DFT results

| Crystal | Space group | Functional | Remark | Result |
|---|---|---|---|---|
| Sc3Al5O12 | Ia-3d | DFT (r2SCAN) | - | energy above hull 27 meV/atom; cohesive energy 6.69 eV/atom; density 3.86 g/cm³ |
| ordered AuI₀.₇₅Cl₀.₂₅ | #35 | r2SCAN+rVV10 | - | energy above hull 15 meV/atom; cohesive energy 2.71 eV/atom; density 8.32 g/cm³; formation energy with spin-orbit coupling -0.061 eV/atom |
| NpNaKBr₆ | #163 | r2SCAN+U | - | energy above hull 2 meV/atom; density 3.86 g/cm³ |
| NaNpWO₈S | #5 | DFT (r2SCAN) | - | energy above hull 30 meV/atom; cohesive energy 5.65 eV/atom; density 6.45 g/cm³; formation energy with spin-orbit coupling -2.367 eV/atom |
| Cu2PuCl6 | P21/c | r2SCAN+U+rVV10 | - | energy above hull 25 meV/atom; density 4.50 g/cm³; formation energy with spin-orbit coupling -1.474 eV/atom |
| Ni₁₄WTi | #123 | DFT (r2SCAN) | - | energy above hull 34 meV/atom; cohesive energy 4.96 eV/atom; density 9.93 g/cm³; formation energy with spin-orbit coupling -0.101 eV/atom |
| Al₃KFr₂F₁₂ | #166 | DFT (r2SCAN) | - | energy above hull 0.0 meV/atom; density 4.75 g/cm³; formation energy with spin-orbit coupling -3.649 eV/atom |
| NpBi₂Rb₃Te₆ | #12 | r2SCAN+rVV10 | - | energy above hull 4 meV/atom; cohesive energy 3.25 eV/atom; density 6.03 g/cm³; formation energy with spin-orbit coupling -0.895 eV/atom |
| HfCrCuS₄ | #8 | DFT (r2SCAN) | - | energy above hull 53 meV/atom; cohesive energy 4.85 eV/atom; density 5.13 g/cm³; formation energy with spin-orbit coupling -1.200 eV/atom |
| Cs3Na2PuCl9 | P-3m1 | r2SCAN+U | - | energy above hull 28 meV/atom; density 3.47 g/cm³ |
| MgSmKCl₆ | #163 | r2SCAN+rVV10 | 4f levels left out | energy above hull 48 meV/atom; density 2.72 g/cm³ |
| Ni₃CaBa₂F₁₂ | #166 | r2SCAN+U | - | energy above hull 92 meV/atom; density 4.74 g/cm³ |
| NbTi₃AlCa₅Si₅O₂₅ | #2 | DFT (r2SCAN) | - | energy above hull 3 meV/atom; cohesive energy 6.51 eV/atom; density 3.63 g/cm³ |
| Sn₂Ca₅As₆ | #55 | r2SCAN+rVV10 | - | energy above hull 11 meV/atom; cohesive energy 3.84 eV/atom; density 4.44 g/cm³; formation energy with spin-orbit coupling -1.044 eV/atom |
| In₂ScNaBr₆ | #146 | r2SCAN+rVV10 | - | energy above hull 21 meV/atom; cohesive energy 3.37 eV/atom; density 4.17 g/cm³ |
| TiK₂OSe₂ | #12 | r2SCAN+rVV10 | - | energy above hull 82 meV/atom; cohesive energy 4.36 eV/atom; density 2.89 g/cm³ |